DFT results

## titanium(IV) oxide(B) [C2/m]
GFN1-xTB (tight binding) results
remark: doubtful
average electron effective mass: 2.44 m_e
experiment: TiO2 (anatase, I41/amd): electron mass = 1 m_e (approximate)

## Mo4W8V [R-3m]
DFT-r2SCAN results
vanadium 3d density of states at the Fermi energy per eV per vanadium atom: 0.54
tungsten 5d density of states at the Fermi energy per eV per tungsten atom: 0.29
molybdenum 4d density of states at the Fermi energy per eV per molybdenum atom: 0.33

## Ag2Cu2La [I4/mmm]
DFT-r2SCAN results
interband imaginary permittivity ε″ at 0.5 eV: 99
interband imaginary permittivity ε″ at 0.75 eV: 90
interband imaginary permittivity ε″ at 1 eV: 41
interband imaginary permittivity ε″ at 1.25 eV: 22
interband imaginary permittivity ε″ at 1.5 eV: 17
interband imaginary permittivity ε″ at 2 eV: 8.4

## RhHf [Immm]
DFT-r2SCAN results
CIE L*: 76
color coordinate a*: 1
colour coordinate b*: 7
C* (CIELAB color): 7

## Al3In2P4Sb [R3m], (11-20) in-plane biaxial strain of +1%
DFT-HSE06 results
calculated band-gap energy: 1.11 eV

## AlBe2LiS4 [Pc]
DD-r2SCANH results
calculated band-gap energy: 5.67 eV

## stannite-type ZnCu2GeTe4
r2SCAN+rVV10 results
copper 3d density of states at the Fermi energy per eV per copper atom: 0.033
zinc 3d density of states at the Fermi energy per eV per zinc atom: 0.001
germanium 4s density of states at the Fermi energy per eV per germanium atom: 0.013
germanium 4p density of states at the Fermi energy per eV per germanium atom: 0.002
tellurium 5s density of states at the Fermi energy per eV per tellurium atom: 0.001
tellurium 5p density of states at the Fermi energy per eV per tellurium atom: 0.046

## Bi2In3Ba2, (100)-oriented film, ~12 Å thick, indexed on the ordered crystal's axes, outermost Bi replaced by Sb
DFT-PBEsol results
WF: 3.37 eV

## UCsSeS [R3m]
r2SCAN+rVV10 results
local magnetic moment on U: 2.57 μB
local magnetic moment on Se: -0.04 μB

## Mo6ThSe8 [R-3]
r2SCAN+rVV10 results
bulk elastic modulus: 95 GPa

## AlNi2Zr2 [P4/mbm]
DFT-r2SCAN results
interband imaginary permittivity ε″ at 0.5 eV: 67
interband imaginary permittivity ε″ at 0.75 eV: 40
interband imaginary permittivity ε″ at 1 eV: 43
interband imaginary permittivity ε″ at 1.25 eV: 38
interband imaginary permittivity ε″ at 1.5 eV: 26
interband imaginary permittivity ε″ at 2 eV: 22

## V4Mn2Na6O15 [P2/c]
r2SCAN+U results
dNN(V–O): 1.66 Å
dNN(Mn–O): 2.12 Å
dNN(Na–O): 2.26 Å

## TlLi4SbO6 [C2]
DFT-r2SCAN results
Vzz at the Tl nucleus: 11.4 ×10²¹ V/m²
EFG asymmetry (Tl): 0.13
Vzz at the Sb nucleus: -0.70 ×10²¹ V/m²
EFG asymmetry (Sb): 0.41
absolute value of the nuclear quadrupole coupling constant of antimony: 9.13 MHz
maximum antimony nuclear quadrupole resonance (NQR) frequency: 2.66 MHz

## Zn2MgS3 [Cmc21], T = 600 K
DFT-r2SCAN results
percentage ratio of third-order to harmonic forces under classical thermal sampling: 29
percentage of the inverse lifetime of heat-carrying phonons due to four-phonon collisions: 18
percentage of lattice thermal conductivity from wave-like tunnelling: 3

## IrTaO4 [I41md], at 600 K
DFT-r2SCAN results
a-axis lattice thermal conductivity of a single 100 nm grain: 4.7 W/(m·K)
single-grain lattice thermal conductivity κl (b axis, 100 nm grain): 4.7 W/(m·K)
c-axis κph within one 100 nm crystallite: 4.1 W/(m·K)

## thulium oxide iodide [P4/nmm], V_O
r2SCAN+rVV10 with HSE06 band edges results
remark: further charges may be stable
zero-phonon transition energy for hole capture by the q = 0 defect: 2.46 eV
Franck-Condon shift dFC for capture of a hole by a center of charge 0: 0.63 eV
average phonon energy for hole capture in charge state 0: 38 meV
S (Huang–Rhys, lower bound) for h⁺ capture at q = 0: 16.3
classical barrier ΔEb for non-radiative hole capture in the 0 charge state: 1.33 eV
photoluminescence peak energy for radiative recombination of a valence-band hole with the defect in charge state 0: 1.83 eV

## Tb2BiO2 [I4/mmm], (101) surface, ending in half a plane of Bi over O
DFT-r2SCAN results
WF: 3.95 eV

## lanthanum-oxygen glass (40 at.% La and 60 at.% O), Hf_La
DFT-HSE06 results
remark: this method failed its lab check; a learned potential made the glass; the carrier often lies away from the defect
CTL standard deviation across sites, (+1/0), relative to E_VBM: 0.38 eV
CTL standard deviation across sites, (0/-1), relative to E_VBM: 0.37 eV
CTL standard deviation across sites, (+1/-1), relative to E_VBM: 0.25 eV

## SnZnK2O4 [I-4]
DFT-r2SCAN results
ΔE_hull: 26 meV per atom
atomisation energy per atom: 3.94 eV per atom
ρ: 4.10 g/cm^3
formation enthalpy with spin-orbit coupling: -1.717 eV per atom

## Ca4Bi2O [I4/mmm], F on O's site
r2SCAN+rVV10 with HSE06 band edges results
remark: further charges may be stable
donor level (+/0) above Ev: 1.42 eV
donor level (+/0) below Ec: 0.01 eV

## Al2NiAc3O9 [P-3m1]
DFT-r2SCAN results
Curie temperature: 191 K
T_MFA: 333 K
Curie-Weiss temperature θCW: 333 K
bandwidth of the spin-wave dispersion: 264 meV

## Ti3MnPd12 [P4/mmm]
DFT-r2SCAN results
local magnetic moment on Mn: 4.24 μB

## SnAg2SeTe2 [Cmc21]
DFT-r2SCAN results
lowest ω_opt(Γ) (< 0 if imaginary): 21.81 1/cm

## La2CuP2O [C2/m], at 300 K
DFT-r2SCAN results
median free path of the heat carriers: 39 nm
median group speed of heat-conducting phonon modes: 2.6 km s⁻¹
median lifetime of the phonons responsible for heat conduction: 13 ps

## ZnHgMg2Se4 [I-42m]
strained cells' stresses (r2SCAN+rVV10) results
longitudinal elastic modulus (AMSET input): 79 GPa

## quartz-type boron arsenate [P3121], F_O, 6c site at fractional coordinates (0.08, 0.69, 0.78), growth optimized for forming this defect
r2SCAN with HSE06 band edges results
formation energy (EF = Eg/2): 1.27 eV

## film of Cu(001) on La-terminated La2SiO5(010)
r2SCAN+rVV10 with HSE06 band edges results
φBn: 2.48 eV

## Dy3NS3 [Pnma]
r2SCAN shifted to the HSE06 gap results
index of refraction for a-polarized light (589 nm): 2.67
refractive index nb at 589 nm: 2.68
refractive index for 589 nm light polarised parallel to the c-axis: 2.66

## HfSr2S4 [Pbam]
a learned potential, at 300 K with vibrations, on a structure that the potential relaxed and DFT didn't results
MLIP atomic volume at room temperature with phonon contributions: 24.77 Å^3/atom

## NbTiCrO6 [P42nm]
r2SCAN+U shifted to the HSE06 gap results
threshold energy for direct absorption of 1 per micrometer: 3.55 eV
calculated absorption onset relative to the band gap: 0.20 eV
threshold energy for direct absorption of 10 per micrometer: 3.80 eV
α_direct at λ = 589 nm: 0.00 per μm
theoretical maximum power conversion efficiency of a 0.5 μm thick solar cell from direct absorption: 1.1 %

## PuHCl6 [C2/c]
r2SCAN+rVV10 results
calculated smallest direct gap: 1.11 eV
calculated Eg^SOC: 1.10 eV

## VNbMo2O10 [P4mm], neutral Nb interstitial, 28-atom cell
DFT-r2SCAN results
near-Fermi-level density of states (DOS, window half-width ≈ 0.4 eV): 0.145 states/eV per atom
spin polarization near the Fermi level: 28.30 %
total spin magnetic moment of the cell: 2.967 μB
largest on-site spin moment: 1.291 μB